Crystal; Space group; Functional; Remark; Result
La5YN4; C2/m; r2SCAN; -; volumetric mass density 6.42 g/cm³
Bi4MnFe3O12; P1; r2SCAN+U; -; "volumetric mass density 8.27 g/cm³; energy above the lowest-energy combination of other phases 17 meV per atom"
amorphous AlLuOx (Al:Lu = 62:38); -; r2SCAN+rVV10; a learned potential made the glass; specific mass 5.78 g/cm³
LiCuTe; P4/nmm; r2SCAN; -; "volumetric mass density 5.34 g/cm³; energy above the lowest-energy combination of other phases 108 meV per atom; energy of cohesion 3.11 eV atom⁻¹"